Calculated properties

Calculations on the a-Al0.6Ga0.4O1.5–4H-SiC interface with r2SCAN with hybrid band edges (remark: a learned potential made the glass) yield a valence-edge offset (hole barrier) of 3.088 eV.

Calculations on filled skutterudite CeOs4P12 with HSE06, corrected for spin-orbit coupling yield a ΔE_f of -0.75 eV atom⁻¹.

With r2SCAN meta-GGA, we obtain for FeIr [No. 12] a maximum ρλ over the transport axes of 26.2 ×10⁻¹⁶ Ω m².

With r2SCAN meta-GGA, we obtain for SrCl2F8 [No. 97] a zz component of the Sr electric-field-gradient tensor in its principal axis system of 2.46 ×10²¹ V/m², an asymmetry parameter of the electric field gradient at Sr of 0.00, a Sr quadrupolar coupling constant C_Q (absolute value) of 18.2 MHz, a highest Sr NQR frequency of 3.03 MHz, a zz component of the Cl electric-field-gradient tensor in its principal axis system of -78.2 ×10²¹ V/m² and an asymmetry parameter of the electric field gradient at Cl of 0.00.

With r2SCAN meta-GGA, we obtain for VPd5Pt5 [P1] a maximum ρλ over the transport axes of 14.2 ×10⁻¹⁶ Ω m² and a transport spin polarization P_t of 22 %.

Calculations on free holes in YAgSi [No. 189] with HSE06+SOC yield an absolute Seebeck coefficient S(T = 300 K) at doping level N = 1e+18 cm⁻³ of -21 uV/K, an absolute Seebeck coefficient S(T = 300 K) at doping level N = 1e+19 cm⁻³ of -21 uV/K, an absolute Seebeck coefficient S(T = 300 K) at doping level N = 1e+20 cm⁻³ of -17 uV/K and an absolute Seebeck coefficient S(T = 300 K) at doping level N = 1e+21 cm⁻³ of 33 uV/K.

With r2SCAN with HSE06 band edges, we obtain for a V_Li center in Li3BS3 (lithium orthothioborate) [No. 62] (8d site (0.17, 0.51, 0.6)) (remark: further charges may be stable) an emission FWHM at room temperature for electron capture in charge state 0 of 0.58 eV.

With r2SCAN meta-GGA, we obtain for ZnAl2B28 [No. 1] an average Zn Bader charge of 1.05 e, an average Al Bader charge of 2.42 e and an average B Bader charge of -0.21 e.

Calculations on CuSe3Br [Pmna] with r2SCAN meta-GGA yield a density-of-states mass of conduction electrons of 1.7 m0, an effective density of states for electrons at room temperature of 5.7e+19 cm^-3, a gap to the next-higher conduction band of 0.00 eV, a hole eff. mass of 2.0 m0, a hole density-of-states effective mass of 2.3 m0 and a N_V (300 K) of 8.5e+19 cm^-3.

With r2SCAN meta-GGA, we obtain for Ba4In6O13 [No. 45] (at a temperature of 300 K) a median mean free path of heat carriers of 20 nm, a median heat-carrier speed of 2.3 km/s and a median heat-carrier lifetime of 8.3 ps.

With a learned potential, we obtain for amorphous germanium-arsenic-tellurium (12 at.% Ge, 36 at.% As and 52 at.% Te) a density ρ of 5.196 g/cc, a total atomic number density of 30.667 atoms/nm³ and a MCN of 2.695.

With r2SCAN meta-GGA, we obtain for Sr2ZnSi [No. 11] a color coordinate L* of 74, a CIE a* of 2, a CIELAB yellow-blue coordinate b* of 6 and a CIELAB chroma C* of 7.